Computed values

r2SCAN with hybrid band edges run on amorphous MgN0.26O0.61 deposited on GaN (remark: a learned potential made the glass) finished: valence-band offset ΔE_v (barrier for holes) = 0.145 eV
r2SCAN with HSE06 band edges run on Ti3Co/amorphous HfO2 interface (remark: a learned potential made the glass; doubtful) finished: φ_Bp = 4.33 eV
r2SCAN with HSE06 band edges run on Co3Ru/amorphous ZrO2 interface (remark: a learned potential made the glass; doubtful) finished: φ_Bp = 3.40 eV
r2SCAN with HSE06 band edges run on crystalline Pt3Ag/amorphous HfSiO4 interface (remark: a learned potential made the glass; doubtful) finished: φ_Bp = 3.17 eV
r2SCAN with hybrid band edges run on amorphous Nd0.7Ti0.3O1.65 deposited on GaN (remark: a learned potential made the glass; 4f levels left out) finished: valence-band offset ΔE_v (barrier for holes) = 0.548 eV
r2SCAN with hybrid band edges run on amorphous Ba0.6Al0.4O1.2 deposited on 4H-SiC (remark: a learned potential made the glass) finished: valence-band offset ΔE_v (barrier for holes) = 1.844 eV
r2SCAN with hybrid band edges run on amorphous Ga0.6Zr0.4O1.7 on 4H-SiC (remark: a learned potential made the glass) finished: valence-band offset ΔE_v (barrier for holes) = 2.22 eV
r2SCAN with HSE06 band edges run on largely disordered LuZr/amorphous HfO2 interface, interfacial oxygen 7 nm⁻² (remark: a learned potential made the glass; doubtful) finished: φ_Bp = 4.583 eV
r2SCAN with hybrid band edges run on amorphous Ba0.7Zr0.3O1.3 on GaN (remark: a learned potential made the glass) finished: valence-band offset ΔE_v (barrier for holes) = 0.427 eV
r2SCAN+rVV10 with HSE06 band edges run on WTe2(001) on a Bi2Se3(0001) substrate (remark: this method failed a lab check: a barrier's change between two metals on one substrate) finished: φ_Bp = 0.844 eV
r2SCAN with hybrid band edges run on amorphous Mg2Nb2O7 deposited on GaN (remark: a learned potential made the glass) finished: valence-band offset ΔE_v (barrier for holes) = 1.486 eV
r2SCAN with HSE06 band edges run on crystalline Be/amorphous ZrO2 interface (remark: a learned potential made the glass; doubtful) finished: φ_Bp = 3.646 eV
r2SCAN+rVV10 with HSE06 band edges run on IrO2(110)/BiOBr monolayer (remark: the sheet didn't stay whole; this method failed a lab check: a barrier's change between two contacts, against spectra) finished: φ_Bp = 3.11 eV